silicon(110) [Fd-3m] covered by potassium hexachloroplatinate (110) [Fm-3m], coincidence cell 2 by r2SCAN+rVV10 -> ideal work of separation (W_sep) 0.804 J m⁻², shortest film–substrate distance 2.13 Å, interfacial dipole energy 0.816 eV